Computed values

When C11H17N5S2 [P-1] is calculated with r2SCAN+rVV10 shifted to the HSE06 gap, the refractive index at 589 nm for light polarized at 44° to a is 1.65, the refractive index at 589 nm for light polarized at 32° to b is 1.85 and the refractive index (589 nm, 41° from c) is 2.33. When monoclinic Ca4VF10 [C2/m] is calculated with r2SCAN+U, the V 3d orbital occupancy per atom is 3.3, the occupied V 3d band center relative to the valence band maximum is -1.10 eV, the F 2p orbital occupancy per atom is 5.8 and the occupied F 2p band center relative to the valence band maximum is -6.42 eV. We ran r2SCAN+rVV10 on B1 TlCl (remark: without LO-TO splitting) and found that its top zone-centre optical mode is 85 cm⁻¹. Experiment gives TlCl (CsCl type, Pm-3m) a zone-centre TO phonon of 63.7 cm⁻¹. When amorphous Zr85Hf15 oxide is calculated with r2SCAN+rVV10 (remark: a learned potential made the glass), the mass density is 6.076 g/cm³, the E is 148.235 GPa, the average number of nearest neighbors per cation is 6.535, the mean bond length ⟨d⟩ is 2.126 Å and the E_form is -3.678 eV atom⁻¹.